Computed values

Calculations on AlC3Ga2Zr6 (space group C2/m) with HSE03 yield a unit cell volume of 406.8 Å³ and a number of atoms in the cell of 24. Calculations on GeHgNa2O4 (space group C2/c) with r2SCAN meta-GGA yield a unit-cell volume of 467.2 Å³ and a number of formula units Z of 4. Calculations on Nb (space group Im-3m) with optB88-vdW yield a cell volume of 36.56 Å³, a number of atoms in the cell of 2 and a volume per atom of 18.28 Å³. With GGA-PBE, we obtain for CaO6PbTi2 (space group P4/mmm) a volume of the unit cell of 121.1 Å³, a number of formula units Z of 1 and a volume per atom of 12.11 Å³. Calculations on HfPtS2Se2 (space group Pm) with r2SCAN+rVV10 yield a unit cell volume of 131.7 Å³ and a number of formula units Z of 1. With DFT-LDA, we obtain for Br3Cl3STl2 (space group Fmm2) a conventional cell volume of 895.1 Å³, a number of atoms in the cell of 36 and a volume per atom of 24.86 Å³. With r2SCAN+rVV10, we obtain for Co2Sb2Se5 (space group P21/m) a unit cell volume of 443.0 Å³ and a number of formula units Z of 2. With GGA-PBE, we obtain for GeMg2Se3 (space group P-3m1) a cell volume V (Z = 1) of 130.1 Å³. Calculations on LiAuGa2 (space group Fm-3m) with r2SCAN meta-GGA yield a unit cell volume (16 atoms) of 251.8 Å³. With r2SCAN meta-GGA, we obtain for CsCrS2 (space group R-3m) a volume of the conventional unit cell (hexagonal axes) of 277.4 Å³ and a number of atoms in the cell of 12. With r2SCAN meta-GGA, we obtain for TlMnF6 (space group R-3) (remark: doubtful: two programs disagree under PBEsol) a unit cell volume (hexagonal axes, 24 atoms) of 348.2 Å³. With r2SCAN meta-GGA, we obtain for Be3CoNi2 (space group P63/mmc) a cell volume V (12 atoms) of 107.5 Å³.